First-principles data

When Ni (Fm-3m) is calculated with r2SCAN, the unit-cell volume (4 atoms) is 42.03 Å³ and the volume per atom is 10.51 Å³.
When K2Co3ZrF12 (R-3m) is calculated with PBE+U, the unit-cell volume (hexagonal axes, Z = 3) is 932.6 Å³ and the volume per atom is 17.27 Å³.
When Cd2MgBr6 (P-3m1) is calculated with PBE, the unit-cell volume (Z = 1) is 280.7 Å³.
We ran HSEsol on Li$_2$In$_2$GeSe$_6$ (Cc, no. 9) and found that its unit-cell volume is 1122 Å³ and its number of formula units Z is 4.
We ran r2SCAN on Ta$_2$PdAl$_3$ (P6$_3$/mmc, no. 194) and found that its unit-cell volume is 184.2 Å³ and its number of atoms in the cell is 12.
We ran HSEsol on YLuBi$_2$ (P4/mmm, no. 123) and found that its unit-cell volume (4 atoms) is 119.1 Å³.
When UNBr (P4/nmm, no. 129) is calculated with rVV10, the unit-cell volume is 127.6 Å³ and the number of formula units Z is 2.
We ran r2SCAN+rVV10 on In4AsTe3 (I4/mmm) and found that its unit-cell volume (16 atoms) is 444.5 Å³.